Calculated properties

CaPd2Zn10 [Fmmm] by r²SCAN → reflectance (450 nm) 65 %, reflectance (550 nm) 73 %, reflectance (633 nm) 78 %, reflectance (650 nm) 79 %
Cr6AlSi [Pm-3] by r²SCAN → reflectance (450 nm) 57 %, reflectance (550 nm) 54 %, reflectance (633 nm) 56 %, reflectance (650 nm) 57 %
tetragonal MgAg$_{4}$Au$_{5}$ [P4/mmm, No. 123] by r²SCAN → reflectance (450 nm) 60 %, reflectance (550 nm) 81 %, reflectance (633 nm) 86 %, reflectance (650 nm) 86 %
La2Zn15In2 [R-3m] by r²SCAN → reflectance (450 nm) 71 %, reflectance (550 nm) 70 %, reflectance (633 nm) 68 %, reflectance (650 nm) 67 %
tetragonal Ca$_{2}$Pt$_{4}$SnGe$_{3}$ [P$\bar{4}$m2, No. 115] by r²SCAN → reflectance (450 nm) 45 %, reflectance (550 nm) 61 %, reflectance (633 nm) 65 %, reflectance (650 nm) 66 %
orthorhombic MgRh$_{4}$Ga$_{3}$ [Pmmm, No. 47] by r²SCAN → reflectance (450 nm) 50 %, reflectance (550 nm) 49 %, reflectance (633 nm) 50 %, reflectance (650 nm) 50 %
orthorhombic Mg$_{3}$CuSn [Pmma, No. 51] by r²SCAN → reflectance (450 nm) 78 %, reflectance (550 nm) 78 %, reflectance (633 nm) 77 %, reflectance (650 nm) 77 %
hexagonal Zr$_{5}$Bi$_{3}$S [P6$_{3}$/mcm, No. 193] by r²SCAN → reflectance (450 nm) 45 %, reflectance (550 nm) 50 %, reflectance (633 nm) 56 %, reflectance (650 nm) 58 %
LaCoPdAs2 [P4/nmm] by r²SCAN → reflectance (450 nm) 41 %, reflectance (550 nm) 40 %, reflectance (633 nm) 41 %, reflectance (650 nm) 42 %
tetragonal TiTa$_{3}$Mo$_{2}$ [P4/mmm, No. 123] by r²SCAN → reflectance (450 nm) 51 %, reflectance (550 nm) 53 %, reflectance (633 nm) 58 %, reflectance (650 nm) 57 %
tetragonal La$_{3}$Y$_{4}$Ag [P4/mmm, No. 123] by r²SCAN → reflectance (450 nm) 58 %, reflectance (550 nm) 57 %, reflectance (633 nm) 60 %, reflectance (650 nm) 60 %
triclinic ordered Hf$_{0.5}$Ti$_{0.5}$Nb$_{2}$ [P$\bar{1}$, No. 2] by r²SCAN → reflectance (450 nm) 53 %, reflectance (550 nm) 56 %, reflectance (633 nm) 64 %, reflectance (650 nm) 66 %